Cs₂HfW₃O₁₂ [C2] was studied in r2SCAN shifted to the HSE06 gap, where its direct absorption onset at α = 1 μm⁻¹ equals 4.64 eV, its calculated E_onset − Eg equals 0.23 eV, its direct absorption onset at α = 10 μm⁻¹ equals 5.19 eV, its α_direct at λ = 589 nm equals 0.00 per μm and its limiting efficiency of a 0.5-micrometre-thick solar cell based on the direct absorption spectrum equals 0.0 %.

Mo₂W₂PdPt₇ [Pmm2] (biaxially strained by +1.5% in the (001) plane, cell otherwise fixed) was studied in GGA-PBEsol, where its calculated bandgap equals 0.00 eV.

Sc₃HfZr₄ [Pmn2₁] was studied in r²SCAN, where its elastic tensor component C11 equals 142 GPa, its elastic tensor component C12 equals 51.9 GPa, its elastic tensor component C13 equals 45.7 GPa, its elastic tensor component C22 equals 137 GPa, its elastic tensor component C23 equals 51.6 GPa and its elastic tensor component C33 equals 145 GPa.

Within r²SCAN, Ga8Al [P-1] is found to have a ρ × λ (worst axis) of 9.63 ×10⁻¹⁶ Ω m².

AlSbO₃ [R3m] was studied in G0W0@r2SCAN, where its calculated Eg,dir − Eg (G0W0, no excitonic effects) equals 0.00 eV.

Within r2SCAN+rVV10, Na2Li2SrBi2 [R-3m] is found to have an electric field gradient Vzz at Bi of 13.0 ×10²¹ V/m², an EFG asymmetry parameter η at the Bi site of 0.00, a size of the Bi NMR quadrupolar coupling CQ of 132 MHz and a highest Bi NQR frequency of 22.0 MHz.

Within GW (G0W0@r2SCAN), CaSn₂O₄ [Imma] is found to have a calculated bandgap of 3.00 eV.

the (001) CrPSe₃S surface [C2/m] (outermost layer 2 Se, subsurface Se) was studied in r2SCAN+rVV10, where its surface formation energy equals 0.15 J m⁻².